DFT results

crystal  symmetry  method  optical reflectivity R at 450 nm [%]  optical reflectivity R at 550 nm [%]  optical reflectivity R at 633 nm [%]  optical reflectivity R at 650 nm [%]
Sc2Ir3Al  Cmmm  r²SCAN  42  50  55  56